Crystal	Space group	System	Functional	Remark	Result
orthorhombic Cl4 Cu2 K1 Tl1	I222, no. 23	-	r2SCAN+rVV10	-	E$_{f}$ -1.2 eV/atom
tetragonal Ag1 Au1 C2 Ir2 Y4	I4/mmm, no. 139	-	vdW-DF-cx	doubtful: it includes the strain energy of another functional's geometry	E$_{f}$ -0.7 eV/atom
tetragonal Al1 Ba1 In2 Zn1	I$\bar{4}$m2, no. 119	-	DFT-r2SCAN	-	ρ × λ (worst axis) 25.8 ×10⁻¹⁶ Ω m²
tetragonal Fe1 Rh2 Zr3	P4/mmm, no. 123	-	DFT-r2SCAN	-	E$_{f}$ -0.6 eV/atom
tetragonal Co2 Ir2 Ta1 Zn2 Zr1	P$\bar{4}$m2, no. 115	-	DFT-r2SCAN	-	ε′(633 nm) 11; absorptive part ε$_{2}$ of the complex permittivity for 633 nm light 18
monoclinic Cd2 Cl1 P3	C2/c, no. 15	-	DFT-r2SCAN	-	bulk elastic modulus 49 GPa
tetragonal Ag2 Cd1 Si1 Te4	I$\bar{4}$2m, no. 121	Al incorporated on the Si sublattice (Al$_{\mathrm{Si}}$)	r2SCAN+rVV10 with HSE06 band edges	-	(0/-1) charge transition level above the VBM 0.04 eV; (0/-1) charge transition level below the CBM 1.07 eV
monoclinic Br2 Ge1	P2$_{1}$/c, no. 14	-	r2SCAN+rVV10	-	E$_{f}$ -0.6 eV/atom
orthorhombic Ba2 Ge1	Pnma, no. 62	K incorporated on the Ba sublattice (K$_{\mathrm{Ba}}$), 4c site at fractional coordinates (0.02, 0.25, 0.17), growth optimized for forming this defect	r2SCAN with HSE06 band edges	-	defect formation energy E^f for a mid-gap Fermi level 0.41 eV
trigonal Cl6 Cr1 Hg1 Sb1	P312, no. 149	-	r2SCAN+U+rVV10	-	Sb 5p orbital occupancy per atom 1.9; Cl 3p orbital occupancy per atom 5.4; VBM-referenced center of mass of the occupied Cl 3p partial DOS -3.30 eV
Na2ZnSi	Cmcm	-	DFT-r2SCAN	-	mean atomic volume 23 Å³ per atom
tetragonal Pt7 Sb2 Y1	I4/mmm, no. 139	-	DFT-r2SCAN	-	theoretical E$_{g}$^SOC 0.00 eV
orthorhombic La2 O5 Sn1	Pbam, no. 55	electrons in the conduction band	r2SCAN+SOC	-	maximum PF/τ at 300 K 3.5 ×10¹⁰ W/(m K² s); maximum PF/τ at 600 K 12 ×10¹⁰ W/(m K² s); maximum PF/τ at 900 K 22 ×10¹⁰ W/(m K² s)
monoclinic B5 Ga3 N6 Sb2	Pm, no. 6	at 7.5 gigapascals	DFT-HSE06	-	theoretical energy gap 0.0 eV
Ti8FeRh3	P4/mmm	-	DFT-r2SCAN	-	plasma frequency ω$_{p}$ 3.37 eV; root mean square (RMS) electron velocity on the Fermi surface 3.48 ×10⁵ m/s; ρλ 15.6 ×10⁻¹⁶ Ω m²; min. plasma freq. 1.81 eV; maximum plasma energy ħω_p 3.92 eV; resistivity scaling figure of merit ρλ for the best axis 11.5 ×10⁻¹⁶ Ω m²
tetragonal Si2 Y3	P4/mbm, no. 127	-	DFT-r2SCAN	-	volume-normalised absorption cross-section of a small spherical particle in water over 400–700 nm 16 μm²/μm³; volume-normalised absorption cross-section of a small spherical particle in water over 700–1350 nm 5.9 μm²/μm³